First-principles data

r²SCAN+rVV10 with HSE06 band edges predicts that interstitial H in Sr3TeS2 (space group Immm) (in the growth that favours it most) has a formation energy (E_F = E_g/2) of 1.78 eV.
r²SCAN with HSE06 band edges predicts that the La_{Sr} defect in rock-salt SrO (at the defect's most favorable μ limit) (remark: further charges may be stable) has a formation energy (E_F = E_g/2) of -1.64 eV.
r²SCAN with HSE06 band edges predicts that the V_{Ba} defect in Ba₂YTaO₆ (space group I4/m) (at the defect's most favorable μ limit) (remark: further charges may be stable) has a formation energy (E_F = E_g/2) of 0.14 eV.
r²SCAN with HSE06 band edges gives the C_{N} defect in SrTiN₂ (space group P4/nmm) (2a site at x = 0.75, y = 0.25, z = 0, growth conditions giving the lowest defect formation energy) a formation energy (E_F = E_g/2) of 1.54 eV.
r²SCAN with HSE06 band edges predicts that the F_{S} defect in BaAl₄S₇ (space group Pmn2₁) (2a site at x = 0, y = 0.86, z = 0.52, growth conditions giving the lowest defect formation energy) has a formation energy (E_F = E_g/2) of 0.47 eV.
r²SCAN+rVV10 with HSE06 band edges predicts that interstitial Ba in LiBaAs (space group P-6m2) (in the growth that favours it most) (remark: further charges may be stable) has a formation energy (E_F = E_g/2) of 2.34 eV.
r²SCAN+rVV10 with HSE06 band edges predicts that Se on S's site in PdGeSeS2 (space group C2/m) (site 4i at 0.13 0 0.96, in the growth that favours it most) has a formation energy (E_F = E_g/2) of -0.07 eV.
r²SCAN with HSE06 band edges gives the Ni_{Zn} defect in melilite-type Ba₂ZnGe₂O₇ (at the defect's most favorable μ limit) a formation energy (E_F = E_g/2) of 0.45 eV.
r²SCAN with HSE06 band edges gives interstitial H in LaSbO4 (space group P21/c) (in the growth that favours it most) (remark: further charges may be stable) a formation energy (E_F = E_g/2) of 0.08 eV.
r²SCAN+rVV10 with HSE06 band edges gives the V_{Sr} defect in Sr₄Se₃S (space group R-3m) (Wyckoff 6c, x = 0, y = 0, z = 0.13, in the chemical potential limit that most favors the defect) a formation energy (E_F = E_g/2) of 1.09 eV.
r²SCAN+rVV10 with HSE06 band edges gives the Mg_{Cu} defect in Cu₂Al₂Te₃Se (space group C2) (at the defect's most favorable μ limit) a formation energy (E_F = E_g/2) of 1.26 eV.
r²SCAN with HSE06 band edges predicts that the V_{As} defect in YZnAsO (space group P4/nmm) (at the defect's most favorable μ limit) (remark: further charges may be stable) has a formation energy (E_F = E_g/2) of 1.32 eV.
r²SCAN with HSE06 band edges gives the Oᵢ defect in BaAl₂O(BO₃)₂ (space group R32) (at the defect's most favorable μ limit) a formation energy (E_F = E_g/2) of 2.16 eV.
r²SCAN with HSE06 band edges predicts that the Fe_{Cu} defect in CuAlTeSe (space group Cc) (at the defect's most favorable μ limit) has a formation energy (E_F = E_g/2) of 0.91 eV.
r²SCAN+rVV10 with HSE06 band edges gives the Se_{Zn} defect in Cd₂ZnSe₃ (space group Imm2) (at the defect's most favorable μ limit) (remark: further charges may be stable) a formation energy (E_F = E_g/2) of 1.70 eV.
r²SCAN with HSE06 band edges gives the V_{Au} defect in ZrAuIn (space group F-43m) (at the defect's most favorable μ limit) a formation energy (E_F = E_g/2) of 2.29 eV.
r²SCAN with HSE06 band edges predicts that the S_{P} defect in α-CdP₂ (4a site at x = 0.01, y = 0.73, z = 0.15, growth conditions giving the lowest defect formation energy) has a formation energy (E_F = E_g/2) of 1.46 eV.
r²SCAN+rVV10 with HSE06 band edges gives the Ag_{Ba} defect in BaAgSb (space group P6₃/mmc) (at the defect's most favorable μ limit) a formation energy (E_F = E_g/2) of 0.84 eV.
r²SCAN with HSE06 band edges gives the Cl_{S} defect in rock-salt CdS (at the defect's most favorable μ limit) (remark: Its formation energy is below zero at every Fermi level, so either the crystal takes up this defect in bulk, or a competing phase that would limit it isn't listed) a formation energy (E_F = E_g/2) of -0.73 eV.
r²SCAN+rVV10 with HSE06 band edges gives the Hᵢ defect in BiSb₃Se₆ (space group P2₁/m) (at the defect's most favorable μ limit) a formation energy (E_F = E_g/2) of 1.27 eV.
r²SCAN with HSE06 band edges gives F on O's site in ceria (CeO2) (space group Fm-3m) (in the growth that favours it most) (remark: further charges may be stable) a formation energy (E_F = E_g/2) of -1.19 eV.
r²SCAN with HSE06 band edges gives the Ga_{In} defect in InGa₃O₆ (space group P-1) (at the defect's most favorable μ limit) a formation energy (E_F = E_g/2) of 0.01 eV.
r²SCAN with HSE06 band edges gives Sb on Ge's site in SnGeO4 (space group I41md) (in the growth that favours it most) (remark: further charges may be stable) a formation energy (E_F = E_g/2) of -1.17 eV.
r²SCAN with HSE06 band edges predicts that the F_{O} defect in Ba₂TiSnO₆ (space group Fm-3m) (at the defect's most favorable μ limit) (remark: further charges may be stable) has a formation energy (E_F = E_g/2) of 0.02 eV.
r²SCAN with HSE06 band edges predicts that interstitial Dy in monoclinic Dy2O3 (space group C2/m) (in the growth that favours it most) (remark: further charges may be stable) has a formation energy (E_F = E_g/2) of -0.54 eV.
r²SCAN with HSE06 band edges gives the V_{O} defect in calcite-type ScBO₃ (space group R-3c) (at the defect's most favorable μ limit) a formation energy (E_F = E_g/2) of 1.58 eV.
r²SCAN with HSE06 band edges gives interstitial Li in Zr3N4 (space group Pnma) (in equilibrium with the phases into which the crystal would decompose) a formation energy (E_F = E_g/2) of 1.35 eV.
r²SCAN+rVV10 with HSE06 band edges gives the V_{O} defect in C₁₂H₁₀CdN₂O₈ (space group P2/c) (Wyckoff position 4g (0.25, 0.05, 0.2), in equilibrium with the host's decomposition products) (remark: Its formation energy is below zero at every Fermi level, so either the crystal takes up this defect in bulk, or a competing phase that would limit it isn't listed) a formation energy (E_F = E_g/2) of -1.61 eV.
r²SCAN with HSE06 band edges gives the V_{Nd} defect in Ba₂NdSbO₆ (space group R-3) (at the defect's most favorable μ limit) a formation energy (E_F = E_g/2) of -0.28 eV.
r²SCAN with HSE06 band edges predicts that the Ga_{Ge} defect in alpha-Ge (at the defect's most favorable μ limit) has a formation energy (E_F = E_g/2) of -0.20 eV.
r²SCAN with HSE06 band edges predicts that Mg on Cu's site in Cu2ZnSnSe3S (space group P1) (site 1a at 0 0 0, in the growth that favours it most) has a formation energy (E_F = E_g/2) of 0.51 eV.
r²SCAN with HSE06 band edges predicts that the V_{O} defect in BaIn₂O₄ (space group P2₁/c) (4e (0.09, 0.69, 0.45), under optimal growth conditions for forming this defect) has a formation energy (E_F = E_g/2) of -1.05 eV.